Simulation summary

Within DFT-PBEsol, MgY2F8 (C2/m) is found to have a V/N of 12.9 Å³ per atom.